According to r2SCAN+rVV10, C4H6CdClN2O4P (space group P-1, no. 2) has an isochoric heat capacity (50 K) of 49 J/(mol K), an isochoric heat capacity (100 K) of 108 J/(mol K), an isochoric heat capacity (200 K) of 175 J/(mol K), an isochoric heat capacity (298 K) of 226 J/(mol K), an isochoric heat capacity (600 K) of 331 J/(mol K) and an isochoric heat capacity (1000 K) of 391 J/(mol K).

At the r²SCAN level, orthorhombic BWO (Bi2WO6) (space group Pca21, no. 29) shows an isochoric heat capacity (50 K) of 45.0 J/(mol K), an isochoric heat capacity (100 K) of 89.1 J/(mol K), an isochoric heat capacity (200 K) of 147.6 J/(mol K), an isochoric heat capacity (298 K) of 177.3 J/(mol K), an isochoric heat capacity (600 K) of 208.8 J/(mol K) and an isochoric heat capacity (1000 K) of 218.7 J/(mol K).

According to r2SCAN+rVV10, In2SiTe (space group I-42d) has an isochoric heat capacity (50 K) of 42.8 J/(mol K), an isochoric heat capacity (100 K) of 68.0 J/(mol K), an isochoric heat capacity (200 K) of 87.2 J/(mol K), an isochoric heat capacity (298 K) of 93.6 J/(mol K), an isochoric heat capacity (600 K) of 98.0 J/(mol K) and an isochoric heat capacity (1000 K) of 99.2 J/(mol K).

At the r2SCAN+rVV10 level, RhSeF (space group C2/m, no. 12) shows an isochoric heat capacity (50 K) of 12.9 J/(mol K), an isochoric heat capacity (100 K) of 35.1 J/(mol K), an isochoric heat capacity (200 K) of 59.4 J/(mol K), an isochoric heat capacity (298 K) of 67.2 J/(mol K), an isochoric heat capacity (600 K) of 72.9 J/(mol K) and an isochoric heat capacity (1000 K) of 74.1 J/(mol K).

According to r²SCAN, La6Pd13Zn4 (space group Im-3m, no. 229) has an isochoric heat capacity (50 K) of 278 J/(mol K), an isochoric heat capacity (100 K) of 460 J/(mol K), an isochoric heat capacity (200 K) of 540 J/(mol K), an isochoric heat capacity (298 K) of 559 J/(mol K), an isochoric heat capacity (600 K) of 570 J/(mol K) and an isochoric heat capacity (1000 K) of 573 J/(mol K).

At the r²SCAN level, BiP4O12 (space group C2/c, no. 15) shows an isochoric heat capacity (50 K) of 48 J/(mol K), an isochoric heat capacity (100 K) of 112 J/(mol K), an isochoric heat capacity (200 K) of 207 J/(mol K), an isochoric heat capacity (298 K) of 269 J/(mol K), an isochoric heat capacity (600 K) of 362 J/(mol K) and an isochoric heat capacity (1000 K) of 398 J/(mol K).

At the r²SCAN level, Cu3PtO6 (space group R3, no. 146) shows an isochoric heat capacity (50 K) of 21 J/(mol K), an isochoric heat capacity (100 K) of 70 J/(mol K), an isochoric heat capacity (200 K) of 150 J/(mol K), an isochoric heat capacity (298 K) of 192 J/(mol K), an isochoric heat capacity (600 K) of 233 J/(mol K) and an isochoric heat capacity (1000 K) of 243 J/(mol K).

At the r²SCAN level, YBiO4 (space group P21/c, no. 14) shows an isochoric heat capacity (50 K) of 20.4 J/(mol K), an isochoric heat capacity (100 K) of 52.8 J/(mol K), an isochoric heat capacity (200 K) of 96.6 J/(mol K), an isochoric heat capacity (298 K) of 118.8 J/(mol K), an isochoric heat capacity (600 K) of 140.4 J/(mol K) and an isochoric heat capacity (1000 K) of 146.4 J/(mol K).

At the r2SCAN+rVV10 level, Ca5MgSe6 (space group C2/m) shows an isochoric heat capacity (50 K) of 88 J/(mol K), an isochoric heat capacity (100 K) of 199 J/(mol K), an isochoric heat capacity (200 K) of 268 J/(mol K), an isochoric heat capacity (298 K) of 284 J/(mol K), an isochoric heat capacity (600 K) of 295 J/(mol K) and an isochoric heat capacity (1000 K) of 298 J/(mol K).

According to r2SCAN+rVV10, AsOF (space group Cc, no. 9) has an isochoric heat capacity (50 K) of 18.6 J/(mol K), an isochoric heat capacity (100 K) of 32.1 J/(mol K), an isochoric heat capacity (200 K) of 49.2 J/(mol K), an isochoric heat capacity (298 K) of 59.1 J/(mol K), an isochoric heat capacity (600 K) of 69.6 J/(mol K) and an isochoric heat capacity (1000 K) of 72.9 J/(mol K).

According to r2SCAN+U, FePdSbO6 (space group P-31c) has an isochoric heat capacity (50 K) of 15.3 J/(mol K), an isochoric heat capacity (100 K) of 54.0 J/(mol K), an isochoric heat capacity (200 K) of 122.4 J/(mol K), an isochoric heat capacity (298 K) of 162.9 J/(mol K), an isochoric heat capacity (600 K) of 205.2 J/(mol K) and an isochoric heat capacity (1000 K) of 216.9 J/(mol K).

In experiments on B2O3 (phase not stated), the heat capacity is 62.9 J/(mol K) (298.15 K). According to r²SCAN, β-boric oxide (B2O3) (space group Cmc21, no. 36) has an isochoric heat capacity (50 K) of 1.0 J/(mol K), an isochoric heat capacity (100 K) of 9.0 J/(mol K), an isochoric heat capacity (200 K) of 32.5 J/(mol K), an isochoric heat capacity (298 K) of 55.5 J/(mol K), an isochoric heat capacity (600 K) of 95.5 J/(mol K) and an isochoric heat capacity (1000 K) of 112.5 J/(mol K).